Computed values

crystal & symmetry & method & remark & result \\
\hline
PdPt & Fd-3m & EAM (force field) & - & volume of the conventional unit cell 471.2 Å³; number of formula units Z 16; volume per atom 14.72 Å³ \\
rhombohedral ordered SnSe$_{0.25}$Te$_{0.75}$ & R-3m & PBEsol & - & unit cell volume (hexagonal axes, 24 atoms) 715.5 Å³ \\
Cs3TaO4 & I-42m & MACE-MPA-0 (machine-learned potential) & - & unit cell volume 449.0 Å³; number of atoms in the cell 16; volume per atom 28.06 Å³ \\
ScAl2InO6 & R3 & MACE-MPA-0 (machine-learned potential) & - & volume of the unit cell (hexagonal axes) 309.0 Å³; number of formula units Z 3 \\
Eu2Zn7Al & P-4m2 & SevenNet-0 (machine-learned potential) & - & volume of the unit cell (10 atoms) 196.8 Å³ \\
trigonal CsSb(SO$_{4}$)$_{2}$ & P-3 & rev-vdW-DF2 & - & unit cell volume (12 atoms) 201.6 Å³ \\
AcCuO3 (actinium copper oxide) & Pm-3m & r2SCAN & - & cell volume V (Z = 1) 59.95 Å³ \\
InNi2Ga & P4/mmm & vdW-DF2 & - & unit cell volume 61.90 Å³; number of formula units Z 1 \\
YPd5Te & P4/mmm & PET-OMat-S (machine-learned potential) & - & unit-cell volume 130.8 Å³; number of atoms in the cell 7 \\
AlW3 & R-3m & EAM (force field) & - & volume of the conventional unit cell (hexagonal axes) 198.0 Å³; number of formula units Z 3 \\
orthorhombic EuPdSb & Pnma & PBE+U & - & unit cell volume 296.2 Å³; number of formula units Z 4 \\
tetragonal Cs$_{3}$ScCl$_{6}$ & I4/m & r2SCAN+rVV10 & - & unit cell volume (20 atoms) 702.2 Å³ \\
In2Te & Fmm2 & CHGNet 0.3.0 (machine-learned potential) & doubtful: it relaxed to a cell whose proportions differ from the given one's by over 8% & unit cell volume (Z = 4) 403.3 Å³ \\
tetragonal CuGaBTe$_{4}$ & I-4 & PBE & - & conventional cell volume (14 atoms) 370.4 Å³ \\
β-cuprous thiocyanate & P6$_{3}$mc & HSE06 & - & volume of the unit cell (8 atoms) 143.6 Å³; volume per atom 17.95 Å³ \\
hexagonal ScNiSn & P-62m & r2SCAN & - & unit cell volume (Z = 3) 157.9 Å³ \\